With PBEsol, we obtain for Cd1 F2 Se2 Sr2 in No. 115 (same cell size and shape as Ba2CdSe2F2) a minimum optical phonon frequency ω_min at the Γ point (imaginary modes negative) of 44.46 cm⁻¹, an average high-frequency dielectric constant of 5.060 and an orientationally averaged refractive index in the long-wavelength limit of 2.249. Calculations on NiAs-type scandium monotelluride ((11-20) in-plane biaxial strain of +1%) with PBEsol yield a minimum optical phonon frequency ω_min at the Γ point (imaginary modes negative) of 117.0 cm⁻¹. With MACE-MPA-0 (machine-learned potential), we obtain for B2 Ba1 Ir2 in No. 70 a minimum optical phonon frequency ω_min at the Γ point (imaginary modes negative) of 70.92 cm⁻¹. Calculations on Cu1 Ga1 Ir2 in No. 225 (same cell size and shape as Ir2CuAl) with r2SCAN yield a minimum optical phonon frequency ω_min at the Γ point (imaginary modes negative) of 130.7 cm⁻¹. Calculations on HfZrCSb in P63mc with HSE06 yield a minimum optical phonon frequency ω_min at the Γ point (imaginary modes negative) of 66.40 cm⁻¹. With PBEsol, we obtain for H1 O3 Sc1 Sr2 in No. 107 a minimum optical phonon frequency ω_min at the Γ point (imaginary modes negative) of 52.55 cm⁻¹, an average high-frequency dielectric constant of 4.160, an orientationally averaged refractive index in the long-wavelength limit of 2.040 and a refractive index difference ne − no of -0.018. Calculations on TaCoIr2 in I-4m2 with PET-OMat-S (machine-learned potential) yield a minimum optical phonon frequency ω_min at the Γ point (imaginary modes negative) of 104.0 cm⁻¹. With r2SCAN, we obtain for Cd3 S2 Se4 Zn3 in No. 156 a minimum optical phonon frequency ω_min at the Γ point (imaginary modes negative) of 24.53 cm⁻¹.